DFT results

Calculations on Al2PAs in R3m (+0.75% biaxial strain in the (0001) plane) with HSE06 hybrid DFT yield a calculated E_gap of 2.12 eV.
With r2SCAN meta-GGA, we obtain for CrPd3Cu in C2/c a 3d-projected local density of states at the Fermi level per eV per chromium atom of 1.37, a 4d-projected local density of states at the Fermi level per eV per palladium atom of 0.57 and a 3d-projected local density of states at the Fermi level per eV per copper atom of 0.15.
With a learned potential, we obtain for melt-quenched amorphous As48Se43Ge9 a mass density (ρ) of 4.278 g/cc, an atom density of 33.694 atoms/nm³ and a ⟨CN⟩ of 2.675.
Calculations on a (1 0 0) slab of TiAlN in I-4m2 (film 4.2 angstroms in thickness) with r2SCAN meta-GGA yield a N(E) within ~0.2 eV of EF of 0.749 states/eV per atom.
Calculations on the magnesium–magnesium complex (Mg(Hf)–Mg(Hf)) in ordered Hf0.5Zr0.5O2 in Pc (ordered alloy) with r2SCAN meta-GGA (remark: Mg_Hf–Mg_Hf(-4) can rearrange into a lower defect; Mg_Hf–Mg_Hf(-4) may not be converged) yield an E_bind (positive = bound) for (Mg(Hf)–Mg(Hf))⁴⁻ formed from Mg(Hf)²⁻ + Mg(Hf)²⁻ of -0.57 eV.
Calculations on ordered Hf0.25Zr0.25Ti0.5O2 in Cm ((001) in-plane biaxial strain of -0.8%) with DFT (PBEsol) yield an energy relative to the unstrained structure of 1.377 meV/atom and an average in-plane stress (tensile positive) of -1.956 GPa.
Calculations on La7Ir5In6Ge3 in P-6 with r2SCAN meta-GGA yield a 5d-projected local density of states at the Fermi level per eV per lanthanum atom of 0.74, a 4f-projected local density of states at the Fermi level per eV per lanthanum atom of 0.10, a 5d-projected local density of states at the Fermi level per eV per iridium atom of 0.67, a 5s-projected local density of states at the Fermi level per eV per indium atom of 0.024, a 5p-projected local density of states at the Fermi level per eV per indium atom of 0.63 and a 4s-projected local density of states at the Fermi level per eV per germanium atom of 0.040.
With r2SCAN meta-GGA, we obtain for Na5LiO2Se in P4/mmm an energy above the hull (EAH) of 46 meV/atom, a cohesive energy of 3.07 eV per atom and a calculated density of 2.26 g/cc.
With r2SCAN meta-GGA, we obtain for Y4RuSe3 in Cmmm an unscreened Drude plasma energy of 2.96 eV, a smallest eigenvalue of the unscreened plasma frequency tensor of 2.01 eV, a lowest bulk plasmon energy of 11.58 eV, a solar absorptivity of the opaque material of 63 %, a luminous transmittance of a 10 nm thick film of 38 % and a spectral width of the hyperbolic regime of 0.14 eV.
With a model fitted to full electron-phonon transport (PBEsol, on bands fitted to HSE06's), we obtain for Y2Te3 in Immm a maximum n-type power factor (direction-averaged, from a model fitted to full matrix elements) of 8.0 μW/(cm K²).
Calculations on YAg6Si2 in P4/mmm with r2SCAN meta-GGA (remark: metallic, and in good metals electrons carry most of the heat) yield a K/G of 2.91, a compressional wave velocity of 4.30 km/s, a transverse acoustic velocity of 2.09 km/s, a Debye-averaged speed of sound of 2.35 km/s, a Debye temperature θD of 267 K and a minimum lattice thermal conductivity κ_min of 0.69 W/m-K.
With r2SCAN meta-GGA, we obtain for Ti2Pt2Cu in P4/mbm a mean atoms-in-molecules (AIM) charge on Ti of 1.57 e, a mean atoms-in-molecules (AIM) charge on Pt of -1.55 e and a mean atoms-in-molecules (AIM) charge on Cu of -0.04 e.
With r²SCAN+rVV10 shifted to the HSE06 gap, we obtain for AsPS3 in Ima2 a long-wavelength refractive index of 2.18, an electronic dielectric constant of 4.75, an index of refraction n for 589 nm light of 2.37, a double refraction at long wavelengths of 0.436, a 589 nm birefringence of 0.642 and an E_onset (direct absorption, α = 1/μm) of 2.46 eV.
Calculations on ordered Mo3Sn0.5Ge0.5 in P4/mmm with rMS-RPBEl yield a ΔHf of 0.16 eV per atom.
Calculations on C14H12N4O3 in P-1 with r²SCAN+SOC yield a spin-splitting energy ΔE (VB) of 0.00 meV, a valence-band linear Rashba/Dresselhaus spin-splitting coefficient of 0.00 eV Å, a conduction-band spin splitting of 0.00 meV and a spin-splitting coefficient αCB of 0.00 eV Å.
With HSE06+SOC, we obtain for GeP2Se6 in R3 a thermopower of the undoped material at 600 K assuming DOS-proportional scattering of -796 uV/K and a thermopower of the undoped material at 900 K assuming DOS-proportional scattering of -516 uV/K.
With r²SCAN+rVV10, we obtain for amorphous Ge23Ga5Se72 (remark: a learned potential made the glass) a mean Born effective charge of gallium of 2.35 e, a mean Born effective charge of germanium of 2.38 e and a mean Born effective charge of selenium of -0.92 e.
With r2SCAN meta-GGA, we obtain for BiReO4(OH)2 in P1 an E(VB) − E(VB−1) of 0.49 eV.
Calculations on Li4AuI5 in R3m with r²SCAN+rVV10 yield a nearest-neighbour Li–I distance of 2.74 Å and a nearest-neighbour Au–I distance of 2.77 Å.
Calculations on C16H16ClNO2S in P-1 with HSE06 hybrid DFT yield a calculated minimum direct band gap of 3.89 eV and a calculated electronic band gap Eg with SOC included of 3.86 eV.
With r2SCAN meta-GGA, we obtain for Ag4Zn2Al in Cmmm an interband imaginary permittivity ε″ at 3 eV of 9.0 and an interband imaginary permittivity ε″ at 5 eV of 3.5.
Calculations on Cs2BiSb in P2_12_12_1 (temperature: 300) with Boltzmann equation in the hybrid HSE06 yield a κl,avg (HSE06, T = 300 K) of 0.23 W/m-K, a lattice thermal conductivity along the least conductive direction at 300 K (BTE, HSE06) of 0.18 W/m-K, a κph anisotropy ratio (max/min, 300 K, HSE06-BTE) of 1.81, a mean frequency-normalised phonon linewidth at 300 K from HSE06 Boltzmann transport of 4.55 % and a fractional contribution of the wave-like channel to κph at T = 300 K (BTE, HSE06 force constants) of 24.40 %.
Calculations on NbAs2(20-1) with an AlB2-type YSi2(11-20) overlayer with r²SCAN+rVV10 yield an ideal work of separation of 1.46 J/m^2, a minimum interfacial distance of 2.35 Å and a contact potential difference Φ(YSi2) − Φ(NbAs2) of -1.27 eV.
Calculations on Co2HfGe2 in I4/mmm with r2SCAN meta-GGA yield a N(E) within ~0.4 eV of EF of 0.585 states/eV per atom.